Within DFT (r2SCAN), orthorhombic AgPd2(PO4)2 (Fddd) (at 300 K) is found to have a 50% thermal conductivity accumulation frequency at 100 nm grain size of 66 cm^-1 and a 90% thermal conductivity accumulation frequency at 100 nm grain size of 191 cm^-1. Within r²SCAN+rVV10, monoclinic cesium lanthanum protactinium selenide Cs2La2PaSe6 (C2/m) (at 300 K) is found to have a 50% thermal conductivity accumulation frequency at 100 nm grain size of 41 cm^-1 and a 90% thermal conductivity accumulation frequency at 100 nm grain size of 117 cm^-1. rhombohedral AlSiTe (R-3m) (at 300 K) was studied in r²SCAN+rVV10, where its 50% thermal conductivity accumulation frequency at 100 nm grain size equals 86 cm^-1 and its 90% thermal conductivity accumulation frequency at 100 nm grain size equals 194 cm^-1. Within r²SCAN+U, ZnMn3O7 (R-3) (at 600 K) is found to have a 50% thermal conductivity accumulation frequency at 100 nm grain size of 84 cm^-1 and a 90% thermal conductivity accumulation frequency at 100 nm grain size of 256 cm^-1. FeAsP (Pmn21) (at 600 K) was studied in DFT (r2SCAN), where its 50% thermal conductivity accumulation frequency at 100 nm grain size equals 156 cm^-1 and its 90% thermal conductivity accumulation frequency at 100 nm grain size equals 295 cm^-1. BiPO4 (P21/m) (at 300 K) was studied in DFT (r2SCAN), where its 50% thermal conductivity accumulation frequency at 100 nm grain size equals 63 cm^-1 and its 90% thermal conductivity accumulation frequency at 100 nm grain size equals 321 cm^-1. Co3Cr4(PO4)6 (P-1) (at 600 K) was studied in r²SCAN+U, where its 50% thermal conductivity accumulation frequency at 100 nm grain size equals 77 cm^-1 and its 90% thermal conductivity accumulation frequency at 100 nm grain size equals 265 cm^-1. CuUO4 (P21/c) (at 300 K) was studied in DFT (r2SCAN), where its 50% thermal conductivity accumulation frequency at 100 nm grain size equals 71 cm^-1 and its 90% thermal conductivity accumulation frequency at 100 nm grain size equals 229 cm^-1. Within r²SCAN+rVV10, triclinic Ge2S5 (P-1) (at 300 K) is found to have a 50% thermal conductivity accumulation frequency at 100 nm grain size of 27 cm^-1 and a 90% thermal conductivity accumulation frequency at 100 nm grain size of 107 cm^-1. KAmSe4 (P4/nbm) (at 300 K) was studied in r²SCAN+rVV10, where its 50% thermal conductivity accumulation frequency at 100 nm grain size equals 47 cm^-1 and its 90% thermal conductivity accumulation frequency at 100 nm grain size equals 105 cm^-1. Within DFT (r2SCAN), cubic Si3As4 (P-43m) (at 300 K) is found to have a 50% thermal conductivity accumulation frequency at 100 nm grain size of 87 cm^-1 and a 90% thermal conductivity accumulation frequency at 100 nm grain size of 180 cm^-1. rhombohedral strontium calcium titanium sulfide Sr3Ca3TiS8 (R-3m) (at 300 K) was studied in r²SCAN+rVV10, where its 50% thermal conductivity accumulation frequency at 100 nm grain size equals 63 cm^-1 and its 90% thermal conductivity accumulation frequency at 100 nm grain size equals 172 cm^-1. Within DFT (r2SCAN), Gd3InO6 (Cmc21) (at 600 K) is found to have a 50% thermal conductivity accumulation frequency at 100 nm grain size of 55 cm^-1 and a 90% thermal conductivity accumulation frequency at 100 nm grain size of 200 cm^-1. trigonal bismuth vanadium telluride Bi4VTe7 (P-3m1) (at 300 K) was studied in r²SCAN+rVV10, where its 50% thermal conductivity accumulation frequency at 100 nm grain size equals 34 cm^-1 and its 90% thermal conductivity accumulation frequency at 100 nm grain size equals 93 cm^-1. tetragonal Sr2MnSbO6 (I4/m) (at 600 K) was studied in r²SCAN+U, where its 50% thermal conductivity accumulation frequency at 100 nm grain size equals 86 cm^-1 and its 90% thermal conductivity accumulation frequency at 100 nm grain size equals 397 cm^-1. Within DFT (r2SCAN), monoclinic lanthanum yttrium scandium sulfide La2YScS6 (P21/c) (at 600 K) is found to have a 50% thermal conductivity accumulation frequency at 100 nm grain size of 50 cm^-1 and a 90% thermal conductivity accumulation frequency at 100 nm grain size of 184 cm^-1.